DFT results

DFT (LDA) run on Cu3Hf2Sc in P4/mmm finished: conventional cell volume = 93.74 Å³, number of formula units Z = 1
DFT-PBEsol run on In2Ga2SbTe3 in Imm2 finished: cell volume (16 atoms) = 423.0 Å³
r2SCAN+rVV10 run on Bi2O2Se in I4/mmm finished: cell volume V = 183.4 Å³, number of formula units Z = 2
DFT-r2SCAN run on In2Pt3Sn2 in C2/m finished: unit cell volume = 290.5 Å³, number of atoms in the cell = 14
AM05 run on F3Sc in Pm-3m finished: unit cell volume = 65.48 Å³, number of atoms in the cell = 4, volume per atom = 16.37 Å³
DFT-HSE06 run on BCl2KO3Zn2 in R32 finished: unit cell volume (hexagonal axes, Z = 3) = 571.0 Å³
DFT-PBEsol run on Ge2PbSn in P-4m2 finished: cell volume = 120.2 Å³, number of atoms in the cell = 4
DFT-r2SCAN run on Ba5N2SSe in Cm finished: volume of the conventional unit cell = 550.1 Å³, number of atoms in the cell = 18
DFT-HSE06 run on MoN2Ti in P-6m2 finished: unit cell volume (Z = 1) = 38.08 Å³
MACE-MPA-0 (machine-learned potential) run on CuMoTiV in F-43m finished: unit cell volume = 227.8 Å³, number of formula units Z = 4
DFT-r2SCAN run on α-CoO6V2 finished: cell volume (Z = 2) = 201.6 Å³
PET-OMat-S (machine-learned potential) run on Ga4Nb3 in Immm finished: volume of the conventional unit cell = 234.7 Å³, number of atoms in the cell = 14, volume per atom = 16.76 Å³